First-principles data

NaCuSe (Cmcm, No. 63)
functional: r2SCAN+D3(BJ)-ATM
conventional cell volume: 252.4 Å³
number of atoms in the cell: 12
volume per atom: 21.03 Å³

Ga2Al4P5As (Cm, No. 8)
functional: r2SCAN meta-GGA
volume of the conventional unit cell (Z = 2): 498.9 Å³

Al5PAs3Sb (R3m, No. 160)
functional: DFT-LDA
unit cell volume (hexagonal axes): 695.0 Å³
number of formula units Z: 3

LaScCu3 (Cmcm, No. 63)
functional: r2SCAN meta-GGA
conventional cell volume (Z = 4): 387.6 Å³

PtPbBiO6 (P312, No. 149)
functional: vdW-DF3-opt2
unit-cell volume: 127.3 Å³
number of formula units Z: 1

Cs6TaNbPo8 (P-43m, No. 215)
functional: DFT (PBEsol)
conventional cell volume: 774.4 Å³
number of formula units Z: 1

Pd8ReSe15 (P1, No. 1)
functional: r2SCAN+rVV10
unit cell volume: 481.4 Å³
number of atoms in the cell: 24

TaNb2 (Cmcm, No. 63)
functional: DFT (PBEsol)
unit cell volume (Z = 4): 210.8 Å³
volume per atom: 17.57 Å³

ZrNb2Mo3C6 (P2/m, No. 10)
functional: DFT (PBEsol)
cell volume (12 atoms): 129.8 Å³

YCuS2 (P2/m, No. 10)
functional: PET-OMAD-S (machine-learned potential)
unit cell volume: 157.3 Å³
number of atoms in the cell: 8

Y2Zn2Pb (P4/mbm)
functional: r2SCAN meta-GGA
cell volume (10 atoms): 231.9 Å³
volume per atom: 23.19 Å³

SrTiF6 (R-3m, No. 166)
functional: rev-vdW-DF2
volume of the conventional unit cell (hexagonal axes): 317.1 Å³
number of atoms in the cell: 24
volume per atom: 13.21 Å³